Simulation summary

Calculations on Mn8MoNb3 (P1, #1) with DFT (r2SCAN) yield a mean Bader charge (Nb) of 0.71 e, a mean Bader charge (Mo) of -0.11 e and a mean Bader charge (Mn) of -0.25 e.
Calculations on substitutional I on the Te site (I_Te) in MgTe (F-43m, #216) with r2SCAN+rVV10 with HSE06 band edges yield an emission width at 300 K (hole capture at charge 0) of 0.48 eV.
With DFT (r2SCAN), we obtain for Pd2Co (I4/mmm, #139) a resistivity times mean free path along worst axis of 12.1 ×10⁻¹⁶ Ω m² and a spin polarisation of current of 32 %.
Calculations on K2ZnS2 (Ibam) with r2SCAN+rVV10 yield a nearest neighbours (Zn–S) of 2.37 Å and a nearest neighbours (K–S) of 3.17 Å.
With r2SCAN with HSE06 band edges, we obtain for an Ag-on-Mg antisite (Ag_Mg) in GaMg2AgS4 (I-42m, #121) a zero phonon line (electron capture at charge 0) of 2.13 eV, a relaxation energy (electron capture at charge 0) of 0.19 eV, an emission peak if radiative (electron capture at charge 0) of 1.94 eV and an emission width at 300 K (electron capture at charge 0) of 0.23 eV.
Calculations on YBi2O4I (P4/mmm) with DFT (r2SCAN) yield a shear modulus of 41.5 GPa, a Young's modulus of 105 GPa, a Poisson ratio of 0.26, a density of 7.83 g/cm³, a hydrostatic bulk modulus of 66.1 GPa and a universal anisotropy index of 1.3.
Calculations on La3Rh2Pd2Ge4 (Immm) with DFT (r2SCAN) yield an absorption of a small sphere in water (400 to 700 nm) of 20 μm²/μm³ and an absorption of a small sphere in water (700 to 1350 nm) of 6.8 μm²/μm³.
With dielectric-dependent PBE0, we obtain for Nb0.9Si0.1O2.45 on a GaN substrate (remark: a learned potential made the glass) a theoretical insulator gap of 5.219 eV.
Calculations on Sr2Cs2AsP (P4mm, #99) with r2SCAN+rVV10 yield an electron density of states mass of 0.29 m_e, an effective density of conduction states at 300 K of 3.9e+18 per cm³, a distance to the next conduction band of 0.03 eV, a hole mass of 1.2 m_e, a hole density of states mass of 1.9 m_e and an effective density of valence states at 300 K of 6.4e+19 per cm³.
With DFT (r2SCAN), we obtain for Mg2Cu6Al5 (Pm-3) a wavelength (dip in reflectance) of 650 nm and a reflectance (dip in reflectance) of 59 %.
Calculations on the (001) surface of SrAg2GeS4 (I222) (11.4 Å film) with mBEEF (remark: doubtful: it includes the strain energy of another functional's geometry) yield a surface energy of 0.28 J/m².
With r2SCAN+rVV10, we obtain for Ni(C2H8N2)(C2O4) (C2/m, #12) a mean field temperature of 66 K, a Curie Weiss temperature of -67 K, a magnon bandwidth of 17 meV and a fastest magnon speed of 13 km/s.